Calculated properties

According to rev-vdW-DF2, SnGe₃Br₈ (P6̄m2) has a cell volume of 393.8 Å³ and a number of atoms in the cell of 12.